Computed values

NaBeB$_{3}$O$_{6}$ [Pna2$_{1}$, #33] by hybrid DFT (HSE06) => calculated energy gap 7.18 eV
Na2CoSn5 [C2] by DFT (r2SCAN) => calculated energy gap 0.00 eV
C18H30CdN4O6S2 [P-1] by r²SCAN+rVV10 => calculated energy gap 2.91 eV
La$_{2}$Ru$_{3}$ [Fdd2, #43] by hybrid DFT (HSE06) => calculated energy gap 0.00 eV
Ti$_{2}$Ru$_{3}$IrCo$_{2}$ [Pmm2, #25] by DFT (PBEsol) => calculated energy gap 0.00 eV
AgIn$_{3}$Sb$_{2}$Se$_{2}$ [P$\bar{4}$m2, #115] by M06-SX => calculated energy gap 0.25 eV
K$_{2}$CAs$_{2}$ [I4/mmm, #139] by DD-r²SCANH => calculated energy gap 2.66 eV
C$_{2}$H$_{4}$Sb$_{4}$ [Cc, #9] by revM06 => calculated energy gap 2.86 eV